DFT results

r2SCAN+rVV10 gives the 119Sn Mössbauer spectrum of Pa2SnS6 in C2/c, monoclinic an isomer shift at Sn nuclei (CaSnO3 or SnO2 standard) of 3.86 mm/s, a Sn Mössbauer ΔEQ of -0.36 mm/s, a Sn-site Vzz of 4.31 ×10²¹ V/m² and a ηQ(Sn) of 0.02.
r²SCAN gives the 119Sn Mössbauer spectrum of Pd4SnTe in Cmcm, orthorhombic an isomer shift at Sn nuclei (CaSnO3 or SnO2 standard) of 1.64 mm/s, a Sn Mössbauer ΔEQ of -0.47 mm/s, a Sn-site Vzz of 5.68 ×10²¹ V/m² and a ηQ(Sn) of 0.10.
r²SCAN gives the 119Sn Mössbauer spectrum of Nb6CoSn2 in P-62m, hexagonal an isomer shift at Sn nuclei (CaSnO3 or SnO2 standard) of 1.62 mm/s, a Sn Mössbauer ΔEQ of -0.94 mm/s, a Sn-site Vzz of 11.4 ×10²¹ V/m² and a ηQ(Sn) of 0.00.
r²SCAN predicts that the 119Sn Mössbauer spectrum of Y2AlSn in Amm2, orthorhombic has an isomer shift at Sn nuclei (CaSnO3 or SnO2 standard) of 1.75 mm/s, a Sn Mössbauer ΔEQ of 0.56 mm/s, a Sn-site Vzz of -6.78 ×10²¹ V/m² and a ηQ(Sn) of 0.16.